Simulation summary

La3NiIn (space group C2/m) by DFT (r2SCAN) -> convex hull distance ΔE_hull 41 meV per atom, cohesive energy (E_coh) 4.15 eV/atom, density of states at the Fermi level 0.74 per eV per atom, band-structure Sommerfeld coefficient γ_band 8.75 mJ/(mol K²), ρ 6.66 g cm⁻³
BaSr4Mg5 (space group P4/mmm) by DFT (r2SCAN) -> convex hull distance ΔE_hull 40 meV per atom, cohesive energy (E_coh) 1.82 eV/atom, density of states at the Fermi level 0.85 per eV per atom, band-structure Sommerfeld coefficient γ_band 20.0 mJ/(mol K²), ρ 2.67 g cm⁻³
Ca2Au2Sn (space group C2/c) by DFT (r2SCAN) -> convex hull distance ΔE_hull 30 meV per atom, cohesive energy (E_coh) 3.65 eV/atom, density of states at the Fermi level 0.29 per eV per atom, band-structure Sommerfeld coefficient γ_band 3.35 mJ/(mol K²), ρ 8.12 g cm⁻³, E_form (SOC) -0.806 eV/atom
Mg2AuZn (space group P21/m) by DFT (r2SCAN) -> convex hull distance ΔE_hull 31 meV per atom, cohesive energy (E_coh) 2.46 eV/atom, density of states at the Fermi level 0.29 per eV per atom, band-structure Sommerfeld coefficient γ_band 2.76 mJ/(mol K²), ρ 7.17 g cm⁻³, E_form (SOC) -0.390 eV/atom
Zr4CoPdP2 (space group Pm) by DFT (r2SCAN) -> convex hull distance ΔE_hull 61 meV per atom, cohesive energy (E_coh) 5.80 eV/atom, density of states at the Fermi level 0.59 per eV per atom, band-structure Sommerfeld coefficient γ_band 11.20 mJ/(mol K²), ρ 7.04 g cm⁻³
HfRh6Al5 (space group Cmmm) by DFT (r2SCAN) -> convex hull distance ΔE_hull 23 meV per atom, cohesive energy (E_coh) 5.87 eV/atom, density of states at the Fermi level 0.30 per eV per atom, band-structure Sommerfeld coefficient γ_band 8.4 mJ/(mol K²), ρ 9.23 g cm⁻³, E_form (SOC) -1.117 eV/atom
Pt2SnSb (space group P-6m2) by DFT (r2SCAN) -> convex hull distance ΔE_hull 0.0 meV per atom, cohesive energy (E_coh) 4.82 eV/atom, density of states at the Fermi level 0.36 per eV per atom, band-structure Sommerfeld coefficient γ_band 3.36 mJ/(mol K²), ρ 12.74 g cm⁻³, E_form (SOC) -0.490 eV/atom
YPt3Zn2 (space group P63/mmc) by DFT (r2SCAN) -> convex hull distance ΔE_hull 15 meV per atom, cohesive energy (E_coh) 4.92 eV/atom, density of states at the Fermi level 0.39 per eV per atom, band-structure Sommerfeld coefficient γ_band 5.52 mJ/(mol K²), ρ 13.19 g cm⁻³, E_form (SOC) -0.869 eV/atom
V6IrAl (space group Amm2) by DFT (r2SCAN) -> convex hull distance ΔE_hull 81 meV per atom, cohesive energy (E_coh) 5.18 eV/atom, density of states at the Fermi level 0.41 per eV per atom, band-structure Sommerfeld coefficient γ_band 7.68 mJ/(mol K²), ρ 8.12 g cm⁻³, E_form (SOC) -0.343 eV/atom
FeIrSe4 (space group P21/c) by DFT (r2SCAN) -> convex hull distance ΔE_hull 69 meV per atom, cohesive energy (E_coh) 3.96 eV/atom, density of states at the Fermi level 0.17 per eV per atom, band-structure Sommerfeld coefficient γ_band 2.34 mJ/(mol K²), ρ 8.47 g cm⁻³, E_form (SOC) -0.304 eV/atom
Pd8InTe2 (space group C2/m) by DFT (r2SCAN) -> convex hull distance ΔE_hull 10 meV per atom, cohesive energy (E_coh) 3.98 eV/atom, density of states at the Fermi level 0.37 per eV per atom, band-structure Sommerfeld coefficient γ_band 9.7 mJ/(mol K²), ρ 10.75 g cm⁻³, E_form (SOC) -0.362 eV/atom
AgGe2SiAs4 (space group Fmm2) by DFT (r2SCAN) -> convex hull distance ΔE_hull 111 meV per atom, cohesive energy (E_coh) 3.31 eV/atom, density of states at the Fermi level 0.19 per eV per atom, band-structure Sommerfeld coefficient γ_band 3.60 mJ/(mol K²), ρ 5.17 g cm⁻³
CrIrPt2 (space group P4mm) by DFT (r2SCAN) -> convex hull distance ΔE_hull 77 meV per atom, cohesive energy (E_coh) 5.73 eV/atom, density of states at the Fermi level 0.76 per eV per atom, band-structure Sommerfeld coefficient γ_band 7.16 mJ/(mol K²), ρ 18.28 g cm⁻³, E_form (SOC) -0.223 eV/atom
CrNbSe4 (space group P2/m) by r2SCAN+rVV10 -> convex hull distance ΔE_hull 34 meV per atom, cohesive energy (E_coh) 4.39 eV/atom, density of states at the Fermi level 0.14 per eV per atom, band-structure Sommerfeld coefficient γ_band 1.92 mJ/(mol K²), ρ 5.71 g cm⁻³
Ag6ZnIn (space group P4/mmm) by DFT (r2SCAN) -> convex hull distance ΔE_hull 18 meV per atom, cohesive energy (E_coh) 2.66 eV/atom, density of states at the Fermi level 0.27 per eV per atom, band-structure Sommerfeld coefficient γ_band 5.20 mJ/(mol K²), ρ 9.85 g cm⁻³
Ti3NiZn2 (space group P4mm) by DFT (r2SCAN) -> convex hull distance ΔE_hull 44 meV per atom, cohesive energy (E_coh) 3.87 eV/atom, density of states at the Fermi level 0.53 per eV per atom, band-structure Sommerfeld coefficient γ_band 7.50 mJ/(mol K²), ρ 6.29 g cm⁻³
Pa2Se4Cl (space group Ima2) by r2SCAN+rVV10 -> convex hull distance ΔE_hull 39 meV per atom, cohesive energy (E_coh) 5.34 eV/atom, density of states at the Fermi level 0.25 per eV per atom, band-structure Sommerfeld coefficient γ_band 4.06 mJ/(mol K²), ρ 6.89 g cm⁻³, E_form (SOC) -1.660 eV/atom
Y4CuC2S (space group P-6m2) by DFT (r2SCAN) -> convex hull distance ΔE_hull 88 meV per atom, cohesive energy (E_coh) 5.68 eV/atom, density of states at the Fermi level 0.28 per eV per atom, band-structure Sommerfeld coefficient γ_band 5.28 mJ/(mol K²), ρ 5.08 g cm⁻³
Ta4Co2N (space group Fd-3m) by DFT (r2SCAN) -> convex hull distance ΔE_hull 0.0 meV per atom, cohesive energy (E_coh) 7.18 eV/atom, density of states at the Fermi level 0.49 per eV per atom, band-structure Sommerfeld coefficient γ_band 8.05 mJ/(mol K²), ρ 14.75 g cm⁻³, E_form (SOC) -0.602 eV/atom
AmVS3 (space group Pnma) by DFT (r2SCAN) -> convex hull distance ΔE_hull 26 meV per atom, cohesive energy (E_coh) 4.77 eV/atom, density of states at the Fermi level 0.79 per eV per atom, band-structure Sommerfeld coefficient γ_band 9.30 mJ/(mol K²), ρ 6.83 g cm⁻³, E_form (SOC) -1.620 eV/atom
AcRhSnO6 (space group P-31c) by DFT (r2SCAN) -> convex hull distance ΔE_hull 81 meV per atom, cohesive energy (E_coh) 5.19 eV/atom, density of states at the Fermi level 0.19 per eV per atom, band-structure Sommerfeld coefficient γ_band 3.96 mJ/(mol K²), ρ 6.91 g cm⁻³, E_form (SOC) -1.936 eV/atom
Sc3Ni2Al4 (space group P-6) by DFT (r2SCAN) -> convex hull distance ΔE_hull 12 meV per atom, cohesive energy (E_coh) 4.60 eV/atom, density of states at the Fermi level 0.30 per eV per atom, band-structure Sommerfeld coefficient γ_band 6.30 mJ/(mol K²), ρ 4.01 g cm⁻³
TaNbAl2 (space group P4/mmm) by DFT (r2SCAN) -> convex hull distance ΔE_hull 75 meV per atom, cohesive energy (E_coh) 5.70 eV/atom, density of states at the Fermi level 0.41 per eV per atom, band-structure Sommerfeld coefficient γ_band 3.88 mJ/(mol K²), ρ 8.19 g cm⁻³, E_form (SOC) -0.310 eV/atom
NiPd4Cu4 (space group I4/mmm) by DFT (r2SCAN) -> convex hull distance ΔE_hull 44 meV per atom, cohesive energy (E_coh) 4.14 eV/atom, density of states at the Fermi level 0.42 per eV per atom, band-structure Sommerfeld coefficient γ_band 8.91 mJ/(mol K²), ρ 10.46 g cm⁻³
La6Sb3As2Te (space group C2/m) by r2SCAN+rVV10 -> convex hull distance ΔE_hull 20 meV per atom, cohesive energy (E_coh) 5.23 eV/atom, density of states at the Fermi level 0.22 per eV per atom, band-structure Sommerfeld coefficient γ_band 6.2 mJ/(mol K²), ρ 6.24 g cm⁻³, E_form (SOC) -1.696 eV/atom
Ta4Ir5Al (space group Pmmm) by DFT (r2SCAN) -> convex hull distance ΔE_hull 72 meV per atom, cohesive energy (E_coh) 7.78 eV/atom, density of states at the Fermi level 0.62 per eV per atom, band-structure Sommerfeld coefficient γ_band 14.6 mJ/(mol K²), ρ 18.32 g cm⁻³, E_form (SOC) -0.679 eV/atom
Sc2Pd9Te (space group P4/mmm) by DFT (r2SCAN) -> convex hull distance ΔE_hull 40 meV per atom, cohesive energy (E_coh) 4.58 eV/atom, density of states at the Fermi level 0.54 per eV per atom, band-structure Sommerfeld coefficient γ_band 15.1 mJ/(mol K²), ρ 10.16 g cm⁻³, E_form (SOC) -0.637 eV/atom
Nb2VPd (space group P4/mmm) by DFT (r2SCAN) -> convex hull distance ΔE_hull 83 meV per atom, cohesive energy (E_coh) 5.53 eV/atom, density of states at the Fermi level 1.05 per eV per atom, band-structure Sommerfeld coefficient γ_band 9.92 mJ/(mol K²), ρ 8.85 g cm⁻³
NbMn2Ni9 (space group P4/mmm) by DFT (r2SCAN) -> convex hull distance ΔE_hull 15 meV per atom, cohesive energy (E_coh) 4.78 eV/atom, density of states at the Fermi level 0.52 per eV per atom, band-structure Sommerfeld coefficient γ_band 14.8 mJ/(mol K²), ρ 8.78 g cm⁻³
CaCuZn6 (space group P4/mmm) by DFT (r2SCAN) -> convex hull distance ΔE_hull 107 meV per atom, cohesive energy (E_coh) 1.98 eV/atom, density of states at the Fermi level 0.38 per eV per atom, band-structure Sommerfeld coefficient γ_band 7.12 mJ/(mol K²), ρ 5.96 g cm⁻³
Ag3CuRh2O6 (space group C2/m) by DFT (r2SCAN) -> convex hull distance ΔE_hull 0.0 meV per atom, cohesive energy (E_coh) 4.04 eV/atom, density of states at the Fermi level 0.04 per eV per atom, band-structure Sommerfeld coefficient γ_band 1.2 mJ/(mol K²), ρ 7.68 g cm⁻³
CaNi (space group P63/mmc) by r2SCAN+rVV10 -> convex hull distance ΔE_hull 7 meV per atom, cohesive energy (E_coh) 3.65 eV/atom, density of states at the Fermi level 0.67 per eV per atom, band-structure Sommerfeld coefficient γ_band 3.14 mJ/(mol K²), ρ 3.37 g cm⁻³